Formula, Space group, Case, Functional, Result
BaSe3, P-421m, negative charge carriers (e⁻), HSE06+SOC, thermoelectric power at 900 K and a carrier density of 1e+18 cm⁻³ -658 μV K⁻¹; thermoelectric power at 900 K and a carrier density of 1e+19 cm⁻³ -461 μV K⁻¹; thermoelectric power at 900 K and a carrier density of 1e+20 cm⁻³ -274 μV K⁻¹; thermoelectric power at 900 K and a carrier density of 1e+21 cm⁻³ -129 μV K⁻¹
CaSn2Sb, P4/mmm, -, r2SCAN+rVV10, electric field gradient (EFG) Vzz at antimony nuclei 27.3 ×10²¹ V/m²; asymmetry parameter of the electric field gradient at Sb 0.00; Sb quadrupolar coupling constant CQ (absolute value) 359 MHz; max. NQR freq. (Sb) 108 MHz